α-NiS (P6₃/mmc) | DFT-r2SCAN | unit cell volume: 52.66 Å³ | number of atoms in the cell: 4
Cd1 K1 Sb1 (P6₃/mmc) | DFT-PBE | unit cell volume: 216.7 Å³ | number of atoms in the cell: 6 | volume per atom: 36.11 Å³
Hf1 N8 O4 Ti7 (Imm2) | DFT-HSE06 | unit cell volume: 572.8 Å³ | number of formula units Z: 2
Co1 Ge2 Mn1 Mo2 (P3m1) | DFT-PBEsol | unit cell volume (6 atoms): 81.35 Å³ | volume per atom: 13.56 Å³